Crystal, Functional, Remark, Result
"non-crystalline aluminum silicon boron magnesium oxynitride (Si/(Al+Si+B+Mg) = 0.26, B/(Al+Si+B+Mg) = 0.18, Mg/(Al+Si+B+Mg) = 0.12, N/(N+O) = 0.08)", r²SCAN+rVV10, a learned potential made the glass, harmonic heat capacity at 500 K 1.04 kJ/(kg K); harmonic heat capacity at 600 K 1.10 kJ/(kg K)
non-crystalline Zr0.5Ti0.33W0.17O2.17, r²SCAN+rVV10, a learned potential made the glass, harmonic heat capacity at 100 K 0.178 kJ/(kg K); harmonic heat capacity at 150 K 0.278 kJ/(kg K); harmonic heat capacity at 200 K 0.356 kJ/(kg K); harmonic heat capacity at 250 K 0.415 kJ/(kg K); harmonic heat capacity at 300 K 0.458 kJ/(kg K); harmonic heat capacity at 400 K 0.514 kJ/(kg K)
non-crystalline Ge0.28Te0.23Se0.49, r²SCAN+rVV10, a learned potential made the glass, harmonic heat capacity at 500 K 0.277 kJ/(kg K); harmonic heat capacity at 600 K 0.279 kJ/(kg K)
"a-Ca–Al–Ga (60 at.% Ca, 30 at.% Al and 10 at.% Ga)", r²SCAN, a learned potential made the glass, harmonic heat capacity at 500 K 0.626 kJ/(kg K); harmonic heat capacity at 600 K 0.629 kJ/(kg K)
a-Co0.65Nb0.16B0.19, r²SCAN, a learned potential made the glass, harmonic heat capacity at 500 K 0.427 kJ/(kg K); harmonic heat capacity at 600 K 0.434 kJ/(kg K)
"melt-quenched amorphous In2O3–ZnO–GeO2 (22 mol% In2O3, 43.9 mol% ZnO, 34.1 mol% GeO2)", r²SCAN+rVV10, a learned potential made the glass, harmonic heat capacity at 500 K 0.507 kJ/(kg K); harmonic heat capacity at 600 K 0.523 kJ/(kg K)
a-W0.78Al0.22, r²SCAN, a learned potential made the glass; some cells are partly ordered, harmonic heat capacity at 500 K 0.163 kJ/(kg K); harmonic heat capacity at 600 K 0.164 kJ/(kg K)
"non-crystalline hafnium lanthanum yttrium oxynitride (La/(Hf+La+Y) = 0.23, Y/(Hf+La+Y) = 0.07, N/(N+O) = 0.43)", r²SCAN+rVV10, a learned potential made the glass, harmonic heat capacity at 500 K 0.306 kJ/(kg K); harmonic heat capacity at 600 K 0.315 kJ/(kg K)
non-crystalline In0.71Sn0.29O1.65, r²SCAN+rVV10, a learned potential made the glass, harmonic heat capacity at 100 K 0.160 kJ/(kg K); harmonic heat capacity at 150 K 0.235 kJ/(kg K); harmonic heat capacity at 200 K 0.292 kJ/(kg K); harmonic heat capacity at 250 K 0.333 kJ/(kg K); harmonic heat capacity at 300 K 0.363 kJ/(kg K); harmonic heat capacity at 400 K 0.400 kJ/(kg K)
"non-crystalline Si-N-H (34 at.% N and 30 at.% H, balance Si, mass density 2.530 g cm⁻³)", r²SCAN+rVV10, a learned potential made the glass, harmonic heat capacity at 500 K 1.13 kJ/(kg K); harmonic heat capacity at 600 K 1.23 kJ/(kg K)
amorphous Si89Al11 oxynitride with 56% N, r²SCAN+rVV10, a learned potential made the glass, harmonic heat capacity at 500 K 0.965 kJ/(kg K); harmonic heat capacity at 600 K 1.03 kJ/(kg K)
"non-crystalline hafnium silicon aluminum oxynitride (Si/(Hf+Si+Al) = 0.28, Al/(Hf+Si+Al) = 0.05, N/(N+O) = 0.5)", r²SCAN+rVV10, a learned potential made the glass, harmonic heat capacity at 500 K 0.360 kJ/(kg K); harmonic heat capacity at 600 K 0.376 kJ/(kg K)